Computed values

When NdRbTe4 (P4/nbm, tetragonal) (T/K = 300) is calculated with r2SCAN+rVV10, the a-axis lattice thermal conductivity of a single 100 nm grain is 1.2 W/m·K, the b-axis κ$_{ph}$ within one 100 nm crystallite is 1.2 W/m·K and the intragrain lattice thermal conductivity along c for a grain size of 100 nm is 0.46 W/m·K.
When BeTe$_2$Zn (I-42d) (at 600 kelvin) is calculated with r2SCAN+rVV10, the a-axis lattice thermal conductivity of a single 100 nm grain is 4.0 W/m·K, the b-axis κ$_{ph}$ within one 100 nm crystallite is 4.0 W/m·K and the intragrain lattice thermal conductivity along c for a grain size of 100 nm is 3.4 W/m·K.